Simulation summary

At the rev-vdW-DF2 level, Bi3SbTe6 (space group No. 6) shows a cell volume (10 atoms) of 342.8 Å³ and a volume per atom of 34.28 Å³. At the MACE-MPA-0 (machine-learned potential) level, Zr2HfTi3O2 (space group No. 44) shows a conventional cell volume of 249.7 Å³ and a number of formula units Z of 2. According to DFT-PBEsol, Ba2Ca2Hg2AsPBi2 (space group No. 8) has a cell volume (20 atoms) of 600.5 Å³. According to HSE06+D3(BJ), ZrTiSe3S3 (space group Pm) has a unit cell volume (8 atoms) of 158.9 Å³ and a volume per atom of 19.86 Å³. According to DFT-r2SCAN, La2YGaN (space group No. 123) has a unit cell volume of 122.8 Å³ and a number of atoms in the cell of 5. At the DFT-PBEsol level, SrMgHg2Al2 (space group No. 12) shows a volume of the unit cell of 273.8 Å³ and a number of formula units Z of 2. According to PET-OMat-S (machine-learned potential), B6NP2As3 (space group No. 156) has a unit cell volume of 143.8 Å³, a number of formula units Z of 1 and a volume per atom of 11.98 Å³. According to DFT-r2SCAN, alpha-USi2 has a cell volume of 210.4 Å³ and a number of atoms in the cell of 12. At the PET-OMAD-S (machine-learned potential) level, Ge2STe (space group No. 8) shows a unit-cell volume (8 atoms) of 184.4 Å³. At the SCAN+rVV10 level, CdPbSe2 (space group P4/mmm) shows a conventional cell volume (Z = 1) of 103.4 Å³. At the r2SCAN+rVV10 level, Tl4CaO3 (space group P3m1) shows a unit cell volume of 162.3 Å³ and a number of formula units Z of 1. At the DFT-r2SCAN level, Li2ScTl (space group No. 225) shows a unit cell volume (Z = 4) of 284.8 Å³. According to DFT-r2SCAN, Ni2IrSn (space group No. 123) has a unit-cell volume of 54.80 Å³, a number of atoms in the cell of 4 and a volume per atom of 13.70 Å³. At the DFT-PBEsol level, In5B2Sb3As4 (space group R3m) shows a unit cell volume (hexagonal axes, 42 atoms) of 1101 Å³ and a volume per atom of 26.21 Å³. At the DFT-r2SCAN level, LaLuCo2Si2 (space group No. 74) shows a cell volume V of 444.2 Å³ and a number of formula units Z of 4. According to r2SCAN+rVV10, Tl2HgGeSe4 (space group No. 121) has a unit cell volume of 432.6 Å³, a number of atoms in the cell of 16 and a volume per atom of 27.04 Å³. According to DFT-PBE, Lu2Ni3B6 (space group No. 65) has a unit-cell volume (Z = 2) of 224.6 Å³ and a volume per atom of 10.21 Å³. At the r2SCAN+U level, VMo2O5 (space group Cc) shows a cell volume of 371.2 Å³ and a number of atoms in the cell of 32. At the DFT-PBEsol level, WMo (space group No. 67) shows a cell volume of 124.3 Å³ and a number of formula units Z of 4. According to DFT (LDA), CdZnO2 (space group No. 115) has a cell volume V of 105.2 Å³ and a number of formula units Z of 2. According to r2SCAN+rVV10, Rh3Si2Te4 (space group No. 61) has a conventional cell volume (Z = 4) of 726.8 Å³. According to r2SCAN+rVV10, CsKF2 (space group No. 227) has a volume of the conventional unit cell of 1416 Å³ and a number of atoms in the cell of 64. According to DFT-PBE, NaAgSc2Te4 (space group No. 123) has a volume of the conventional unit cell (8 atoms) of 214.8 Å³. According to DFT-r2SCAN, NaAlTe2 (space group No. 122) has a unit-cell volume of 541.8 Å³ and a number of formula units Z of 4. According to r2SCAN+rVV10, GeBPO5 (space group No. 14) has a cell volume V (Z = 4) of 372.2 Å³. According to PET-OMat-S (machine-learned potential), NaBaZrBiO6 (space group No. 216) has a volume of the conventional unit cell of 598.7 Å³ and a number of formula units Z of 4. According to DFT-PBE, Sm2MgS4 (space group No. 227) has a unit-cell volume (Z = 8) of 1471 Å³ and a volume per atom of 26.26 Å³. According to DFT-r2SCAN, Ba(IO3)2·H2O (space group No. 15) has a cell volume (Z = 4) of 718.1 Å³. At the optB88-vdW level, delafossite ScAgO2 (space group R-3m) shows a cell volume (hexagonal axes, Z = 3) of 168.4 Å³. According to r2SCAN+rVV10, Rb2CuAuI6 (space group No. 12) has a cell volume V (Z = 2) of 765.4 Å³. According to DFT-PBE, RbCuScN2 (space group No. 115) has a volume of the unit cell (Z = 1) of 94.93 Å³. According to GFN1-xTB (tight binding), Co3PdSi8 (space group No. 47) has a conventional cell volume (12 atoms) of 173.1 Å³ and a volume per atom of 14.42 Å³.